Simulation summary

film of orthorhombic ScAlN₂ (010) [wurtzite (10-10)] on tetragonal MnF₂ (100)
functional: r2SCAN+rVV10
W_sep: 2.57 J/m²
closest atomic contact across the interface: 2.07 Å
interfacial dipole shift: -2.32 eV